{"compound": "3C-silicon carbide", "space_group": "F-43m, cubic", "system": "nearest-neighbor B(Si)–V(Si) pair", "method": "HSE06", "remark": "B_Si–v_Si can rearrange into a lower defect; v_Si can rearrange into a lower defect", "pair binding energy (B(Si) (q = -1) + V(Si) (q = 0) ⇌ (B(Si)-V(Si)) (q = -1), energy released on pairing) [eV]": 0.20, "pair binding energy (B(Si) (q = -1) + V(Si) (q = -1) ⇌ (B(Si)-V(Si)) (q = -2), energy released on pairing) [eV]": -0.26}
{"compound": "Hf2SnS6", "space_group": "P-3m1", "system": "at 0.5 GPa", "method": "PET-MAD-S 1.6+D3(BJ) (machine-learned potential)", "frequency of the lowest Γ-point optical mode (negative values denote imaginary frequencies) [cm⁻¹]": 20.21}